First-principles data

Y$_{2}$Cu$_{3}$Ga (Fmmm) by r2SCAN+rVV10 → adhesion energy per unit area on Al(001) calculated with r2SCAN+rVV10 2.64 J m⁻², adhesion-to-cohesion ratio for contact with aluminum (001) at the r²SCAN-rVV10 level 1.08